Computed values

crystal	space group	functional	result
Tl2NiBr6	Fm-3m	the learned potential PET-OMATPES, at its own relaxed structure and not DFT's	MLIP-relaxed volume 28.98 Å^3/atom; MLIP formation energy (MLIP-relaxed structures) -0.675 eV per atom; MLIP energy above competing phases (MLIP-relaxed structures) 63 meV/atom
CaScMoO4	Imma	r2SCAN+U	heat of formation -3.06 eV per atom